Q: What does r2SCAN meta-GGA give for CaAl₂TeO₆ (space group C2/c)?
A: The calculated direct gap E_g^dir is 3.66 eV and the calculated energy gap including spin-orbit interaction is 3.59 eV.

Task: estimate the r2SCAN meta-GGA result for Ti₄Mn₃Pt (space group Pmmm).
Answer: atomic volume 13.8 Å³/atom

Task: estimate the r2SCAN+rVV10 result for Cs₂TaI₅Cl (space group I4mm).
Answer: E above hull 2 meV per atom, atomisation energy per atom 3.33 eV atom⁻¹, crystallographic density D_x 5.05 g/cm^3 and SOC-corrected formation energy -1.270 eV atom⁻¹

Q: What does r2SCAN meta-GGA give for Ba₃Au₄Zn₂In₂ (space group P3̄m1)?
A: The perceptual lightness L* is 79, the a* coordinate in CIELAB color space is 0.00, the yellowness (b*) is 4 and the C* is 4.

Task: estimate the r2SCAN meta-GGA result for CuFeCr₄Se₄S₄ (space group F4̄3m).
Answer: stiffness coefficient c11 127 GPa, stiffness coefficient c12 60.6 GPa and stiffness coefficient c44 43.8 GPa

Task: estimate the r2SCAN+DMFT at 600 K result for La₅V₂O₁₂ (space group C2).
Answer: magnetic-ion PDOS normalized to the total DOS at the poorer DMFT gap edge (0 when the gap is absent or determined by a wide band) 27 %

Q: What does r2SCAN+rVV10 give for C18H13N3O (space group P-1)?
A: The E above hull is 216 meV per atom, the atomisation energy per atom is 5.35 eV atom⁻¹ and the crystallographic density D_x is 1.45 g/cm^3.

Task: estimate the GFN1-xTB (tight binding) result for Si₂₇PC₄ (space group P1) (far pair) (remark: doubtful: the cells may differ in a second way, such as a distortion that only some of them made, so their differences needn't come from the stated change).
Answer: density of states within about 0.4 eV of the Fermi energy 0.111 states/eV per atom

Q: What does r2SCAN shifted to the HSE06 gap give for Bi₂WO₆ (bismuth tungsten oxide) (space group P4₂/mnm)?
A: The n_∞ is 2.60, the ion-clamped dielectric constant is 6.77, the 589 nm refractive index is 2.86, the long-wavelength birefringence is 0.341, the birefringence (λ = 589 nm) is 0.483 and the lowest photon energy with direct absorption coefficient α_dir ≥ 1 μm⁻¹ is 2.74 eV.

Q: What does r2SCAN with HSE06 band edges give for V_As in CuAu-ordered Ga₀.₅Al₀.₅As (remark: further charges may be stable)?
A: The emission FWHM at room temperature for hole capture in charge state 0 is 0.33 eV.

Q: What does HSE06 hybrid DFT give for Li on Ca's site in Ca4SiN4 (space group P21/c) (site 4e at 0.35 0.65 0.23)?
A: The transition level ε(-1/0) measured from the VBM is 0.61 eV and the transition level ε(-1/0) measured down from the CBM is 1.85 eV.

Task: estimate the r2SCAN meta-GGA result for Ba3Ge2Si (space group Pnma).
Answer: average Bader charge of Ba 1.13 e, average Bader charge of Ge -1.33 e and average Bader charge of Si -0.73 e

Q: What does r2SCAN meta-GGA give for Zr₄Zn₂In₅ (space group P2/m)?
A: The E_form is -0.39 eV atom⁻¹.

Task: estimate the r2SCAN meta-GGA result for CsPb₂IF₄ (space group P4/mmm).
Answer: m_e* (∥ ab) 0.30 m0 and electron effective mass m_e* along the c direction 0.69 m0

Q: What does r2SCAN+rVV10 give for Sb (elemental antimony) (space group Cmce)?
A: The stiffness coefficient c11 is 80.6 GPa, the stiffness coefficient c12 is 12.7 GPa, the stiffness coefficient c13 is 28.3 GPa, the stiffness coefficient c22 is 52.9 GPa, the stiffness coefficient c23 is 6.9 GPa and the stiffness coefficient c33 is 28.2 GPa.

Q: What does r2SCAN+U give for Fe₂Pt₂O₇ (space group Fd3̄m) (at 600 K)?
A: The frequency below which phonons contribute 50% of κ_L in 100 nm grains is 66 1/cm and the frequency below which phonons contribute 90% of κ_L in 100 nm grains is 241 1/cm.

Q: What does r2SCAN with HSE06 band edges give for the O-terminated diamond(001)/ZrGe interface (remark: this method failed its lab check)?
A: The n-type Schottky barrier is 3.13 eV and the p-type Schottky barrier is 2.17 eV.

Task: estimate the HSE06 hybrid DFT result for a nearest-neighbor Liᵢ–S_O pair in baddeleyite-type hafnium(IV) oxide (remark: S_O–Li_i(+5) may not be converged; a level of S_O–Li_i may be missing).
Answer: defect magnetic moment μ in the q = +5 state 0 Bohr magnetons

Task: estimate the r2SCAN meta-GGA result for Fe₂VAl (space group P3̄m1).
Answer: crystallographic density D_x 6.94 g/cm^3, ΔE vs. competing phases 33 meV per atom and atomisation energy per atom 4.63 eV atom⁻¹

Q: What does HSE06 hybrid DFT give for a (110)-oriented InGa₂N₃ surface (space group Cmc2₁) (terminated by InGaN over N, from the bulk band edges)?
A: The surface IP is 5.97 eV.

Q: What does GW (G₀W₀@r2SCAN) give for SrGe₂O₅ (space group C2/c)?
A: The calculated VBM–CBM gap is 5.17 eV.

Task: estimate the vdW-DF-cx+U result for NaFeS₃ (space group R3̄) (-1% biaxial strain in the (0001) plane).
Answer: calculated VBM–CBM gap 0.00 eV

Q: What does r2SCAN + spin-orbit coupling give for electrons in InAl11O17 (space group P63/mmc)?
A: The S at carrier concentration 1e+18 cm⁻³ and T = 600 K is -710 μV/K, the S at carrier concentration 1e+19 cm⁻³ and T = 600 K is -511 μV/K, the S at carrier concentration 1e+20 cm⁻³ and T = 600 K is -312 μV/K and the S at carrier concentration 1e+21 cm⁻³ and T = 600 K is -112 μV/K.

Task: estimate the HSE06 hybrid DFT result for Ag₅Sc₂F₁₂ (space group C2/m).
Answer: calculated direct gap E_g^dir 1.70 eV